Calculated properties

Task: estimate the RPA+ on HSE06's orbitals result for migration of the Cl interstitial in bulk 2H-MoS2 (charge state -1) (remark: r2SCAN's barrier changed by -0.26 eV from the smaller supercell to the larger, so it may not be converged in the cell's size; r2SCAN's value in the smaller cell, where this and the later corrections are taken, differs from the larger cell's by 0.25 eV; The program warned of gap_may_close; this method missed its lab check).
Answer: migration energy within the (0 0 1) plane 1.25 eV

Task: estimate the r2SCAN on a learned potential's paths result for Al vacancy (Vac_{Al}) diffusion in tetragonal MgAl2 in I41/amd (path: the easiest).
Answer: barrier height for migration 0.63 eV

Task: estimate the HSE06 hybrid DFT result for migration of the Al interstitial in rutile GeO2 (charge state +3).
Answer: ΔEm ([0 0 1] direction) 0.53 eV

Q: What does r2SCAN meta-GGA give for migration of the Al interstitial in zincblende ZnS (charge state +1)?
A: The 3D migration energy barrier Em is 0.95 eV.